Simulation summary

SnCd3K2P4 (P1, No. 1) by DFT (PBEsol) => calculated HOMO-LUMO energy gap ΔEHL 0.000 eV
HgK2Te2 (Ibam, No. 72), Bi_Te center, sublattice concentration 1/12 by DFT (PBEsol) => calculated HOMO-LUMO energy gap ΔEHL 0.170 eV